Calculated properties

Crystal; Symmetry; Case; Functional; Remark; Result
RuGa2; Fddd; -; DFT-HSE06; -; computed Eg (direct) 1.523 eV
Sr2ScOsO6; P21/c; -; DFT-r2SCAN; -; mean local plus induced spin moment per Os atom 2.83 Bohr magnetons
IrLaO4(001) surface; P21/c; 3.7 Å film; DFT-r2SCAN; -; surface electron affinity χ 3.85 eV
Zr8O3N2; C2/m; -; DFT-r2SCAN; -; "electron occupation of the 4d subshell per zirconium atom 2.7; occupied Zr 4d band center relative to the Fermi level -2.35 eV; electron occupation of the 2p subshell per oxygen atom 4.9; occupied O 2p band center relative to the Fermi level -6.82 eV; electron occupation of the 2p subshell per nitrogen atom 4.0; occupied N 2p band center relative to the Fermi level -4.97 eV"
La6P5S(010) surface; C2/m; 6.3 Å film; optB88-vdW; -; work function 3.03 eV
Ta3AlC2; P63/mmc; at 600 K; DFT-r2SCAN; "metallic, and in good metals electrons carry most of the heat; by r2SCAN, their part is 28 W/(m K) at 300 K; the lattice part leaves out scattering by electrons, so may be too high"; "lattice thermal conductivity κL in the a direction 23 W m-1 K-1; lattice thermal conductivity along the b axis 23 W m-1 K-1; c-axis phonon thermal conductivity kph 7.0 W m-1 K-1"
Ba3Zn2Si4; C2/m; -; DFT-r2SCAN; -; "Drude plasma frequency 2.0 eV; r.m.s. band velocity at the Fermi level 0.39 ×10⁶ m/s; N_↑(EF) + N_↓(EF) 0.25 per eV per atom; Eliashberg coupling constant λ 0.28; transport e-ph coupling strength (λtr) 0.30; phonon energy ħω where cumulative λtr(ω) reaches λtr/2 17 meV"
RhNi6W; I4/mmm; -; DFT-r2SCAN; -; "tungsten electric field gradient (Vzz) 0.33 ×10²¹ V/m²; (Vxx − Vyy)/Vzz at the W site 0.00; rhodium electric field gradient (Vzz) -6.10 ×10²¹ V/m²; (Vxx − Vyy)/Vzz at the Rh site 0.00"